First-principles data

ordered Ba0.5Ca0.5Ga in #123; r2SCAN (remark: metallic, and in good metals electrons carry most of the heat); ratio of bulk to shear moduli (K/G) 1.60; longitudinal sound velocity v_L 3.72 km s⁻¹; transverse elastic wave velocity v_t 2.17 km s⁻¹; average sound speed v_avg 2.41 km s⁻¹; characteristic Debye temperature Θ 234 K; minimum lattice contribution to the thermal conductivity 0.48 W/(m K)
BaZrAs2 in R-3m; r2SCAN+rVV10 (remark: metallic, and in good metals electrons carry most of the heat); ratio of bulk to shear moduli (K/G) 1.65; longitudinal sound velocity v_L 4.64 km s⁻¹; transverse elastic wave velocity v_t 2.68 km s⁻¹; average sound speed v_avg 2.98 km s⁻¹; characteristic Debye temperature Θ 297 K; minimum lattice contribution to the thermal conductivity 0.62 W/(m K)
perovskite NaSbO3 in #62; r2SCAN; ratio of bulk to shear moduli (K/G) 1.40; longitudinal sound velocity v_L 7.18 km s⁻¹; transverse elastic wave velocity v_t 4.34 km s⁻¹; average sound speed v_avg 4.80 km s⁻¹; characteristic Debye temperature Θ 637 K; minimum lattice contribution to the thermal conductivity 1.8 W/(m K)
Ba5SbP2 in I4/mcm; r2SCAN+rVV10; ratio of bulk to shear moduli (K/G) 1.54; longitudinal sound velocity v_L 3.41 km s⁻¹; transverse elastic wave velocity v_t 2.01 km s⁻¹; average sound speed v_avg 2.23 km s⁻¹; characteristic Debye temperature Θ 198 K; minimum lattice contribution to the thermal conductivity 0.37 W/(m K)